Computed values

Crystal & Space group & Functional & Result \\
\hline
Nb$_3$Ta$_3$C$_2$P$_4$ & No. 164 & MACE-MPA-0 (machine-learned potential) & unit cell volume 170.0 Å³; number of formula units Z 1 \\
Hf$_2$CSi & No. 194 & DFT (PBEsol) & unit cell volume 121.1 Å³; number of atoms in the cell 8; volume per atom 15.14 Å³ \\
ZnSnTe$_2$ & No. 186 & rVV10 & unit cell volume (Z = 2) 276.8 Å³ \\
Hf3MnFe8 & R3m & r2SCAN meta-GGA & unit cell volume (hexagonal axes, 36 atoms) 504.7 Å³ \\
InBa & No. 221 & r2SCAN meta-GGA & unit cell volume (2 atoms) 78.82 Å³ \\
Al$_2$Os$_2$YB & No. 123 & DFT (PBEsol) & unit cell volume 94.47 Å³; number of atoms in the cell 6 \\
Mn$_6$Ta$_3$Ti$_3$Ge$_5$Si & No. 6 & r2SCAN meta-GGA & unit cell volume 270.2 Å³; number of atoms in the cell 18 \\
Sn$_2$GeSiS$_8$ & No. 47 & r2SCAN meta-GGA & unit cell volume 256.3 Å³; number of formula units Z 1 \\